First-principles data

Q: What does r2SCAN+rVV10 with HSE06 band edges give for PbS(100) covered by CaSnF6(11-20)?
A: The valence band lineup (CaSnF6 measured from PbS) is -7.21 eV.

Task: estimate the GGA-PBEsol result for Th4C3 in Pm-3m.
Answer: crystal density 11.09 g/cc, signed distance to the hull of all other phases (positive above) 75 meV/atom and DOS at EF 0.72 per eV per atom

Task: estimate the HSE result for WYCa2O6 in P21/c.
Answer: calculated bandgap energy 1.10 eV

Q: What does r²SCAN give for Zn11HfMg in C2/m?
A: The mean Bader charge on magnesium atoms is 1.56 e, the mean Bader charge on hafnium atoms is 1.38 e and the mean Bader charge on zinc atoms is -0.27 e.

Task: estimate the GGA-PBEsol result for Fe6CN2 in P-31m.
Answer: orbital magnetic moment μL of the most magnetic species 0.016 μB, Poisson's ratio from the Hill-averaged bulk and shear moduli 0.345, polycrystalline longitudinal sound velocity 7.122 km/s, isotropic aggregate VS 3.460 km/s and elastic Debye temperature θD 555.3 K

Q: What does r2SCAN + spin-orbit coupling give for electrons in the conduction band of BaTa2O11As2 in R-3m?
A: The 300 K Seebeck coefficient when doped to 1e+18 carriers per cubic centimeter is -513 μV/K, the 300 K Seebeck coefficient when doped to 1e+19 carriers per cubic centimeter is -315 μV/K, the 300 K Seebeck coefficient when doped to 1e+20 carriers per cubic centimeter is -123 μV/K and the 300 K Seebeck coefficient when doped to 1e+21 carriers per cubic centimeter is -44 μV/K.

Q: What does r²SCAN give for the (111) surface of LiMgMnIn12Ga2As16 in Fmm2 (remark: on the MgIn2GaAs4 side of (111), O next to Mg, H to As)?
A: The kinetic barrier to dissociation of surface-bound H2O with the r2SCAN meta-GGA is 1.08 eV, the transition-state energy ETS for dissociative adsorption of H2O (r²SCAN) is -0.06 eV and the r2SCAN final-state (FS) energy of H2O split into neighbouring adsorbates is -0.11 eV.

Task: estimate the r2SCAN+rVV10 result for MgBi2Se4 in R-3m (at 300 K).
Answer: median mean free path Λ of thermal energy carriers 19 nm, thermal-conductivity-weighted median phonon group velocity 1.6 km/s and median phonon lifetime (heat-carrying modes) 13 ps